Compound	Space group	Case	Method	Remark	Surface energy σ [J m⁻²]	expt.
V2Cl	C222	(0 0 1) surface plane, 11.5 Å thin film	DFT-PBE	-	3.8	-
TiGeSi	Fdd2	(0 1 0) surface plane, 10.8 Å thin film	vdW-DF-cx	doubtful: it includes the strain energy of another functional's geometry	2.1	-
Nb6GaTe	Pm-3	(1 1 0) surface plane	DFT-PBEsol	-	2.1	-
LaIr	P4/mmm	(2 0 1) surface plane	r²SCAN+rVV10	perhaps lowered by a distortion	1.1	-
LiTiPtAl	F-43m	(100) surface	r²SCAN+rVV10	may be polar	2.4	-
neodymium oxyselenide	P-3m1	(01-11) surface plane	DFT (r2SCAN)	-	0.7	-
ThPd2H2	P6/mmm	(11-20) surface plane, 6.9 Å thin film	MACE-MPA-0 (machine-learned potential)	-	1.0	-
WNiP	Pnma	(0 1 2) surface plane, spin-restricted	DFT (r2SCAN)	-	1.5	-
InGaO3	R-3	(0001) surface, 4.8 Å film	DFT-PBE	-	1.1	-
LiLa3	Pm-3m	(1 1 1) surface plane	DFT-PBE	-	0.7	-
Ba2Rh3In	R-3m	(10-11) surface, another cut	DFT (r2SCAN)	-	0.7	-
Cs2PdPt2S4	Cmcm	(1 0 0) surface plane	r²SCAN+rVV10	-	0.2	-
LiMgPtSn	F-43m	(1 1 1) surface plane	r²SCAN+rVV10	-	1.0	-
zinc-blende HgSe	F-43m	(110) surface, 13.0 Å film	r²SCAN+rVV10	doubtful: it includes the strain energy of another functional's geometry	0.3	-
Mo5N6	P6_3/mcm	(10-13) surface plane	DFT (r2SCAN)	-	2.6	-
Ir2NiSi6	I4/mmm	(1 0 0) surface plane, 3.9 Å thin film	PET-OMat-S (machine-learned potential)	-	1.2	-
B2 MnPd	-	(1 1 0) surface plane, 8.7 Å thin film	LDA (VWN)	not the ground state; doubtful: it includes the strain energy of another functional's geometry	1.7	-
famatinite Cu3SbS4	I-42m	(1 1 1) surface plane	DFT (r2SCAN)	-	0.3	-
TaNbC2	P-6m2	(11-20) surface, 3.7 Å film	SevenNet-0 (machine-learned potential)	-	2.2	-
CaCu2Si2	I4/mmm	(1 1 2) surface plane	DFT (r2SCAN)	-	1.2	-
LuYOsAg	F-43m	(1 1 0) surface plane, 7.2 Å thin film	PET-MAD-S 1.6 (machine-learned potential)	-	1.4	-
polar orthorhombic hafnia	Pca2_1	(1 0 0) surface plane, 10.5 Å thin film	DFT-PBEsol	doubtful: it includes the strain energy of another functional's geometry	1.6	-
RaSeS	P4/mmm	(1 1 1) surface plane	r²SCAN+rVV10	-	0.4	-
BaRhIn2	Cmcm	(0 4 1) surface plane	r²SCAN+rVV10	-	0.9	-
ScAu2	I4/mmm	(1 1 2) surface plane	r²SCAN+rVV10	-	1.7	-
Ce2N2Te	C2/m	(20-1) surface	r²SCAN+rVV10	-	0.8	-
Heusler Cu2ZrAl	Fm-3m	(1 0 0) surface plane	DFT-PBE	-	1.8	-
MgCaO2	R-3m	(10-10) surface plane, 4.6 Å thin film	MACE-MPA-0+D3(BJ) (machine-learned potential)	-	2.0	-
elemental silver	-	(1 0 0) surface plane	DFT (r2SCAN)	-	1.0	Ag (Fm-3m): mean surface energy 1.14 J/m² (crystal-vapour)
PtAgCu3	R3m	(11-20) surface plane, 6.8 Å thin film	SevenNet-0 (machine-learned potential)	-	1.4	-
FeNiB2	Pmn2_1	(1 0 0) surface plane, 9.2 Å thin film	DFT-PBE	doubtful	3.0	-
Cs2Mg2(SO4)3	P6_3	(10-14) surface plane	DFT (r2SCAN)	-	0.5	-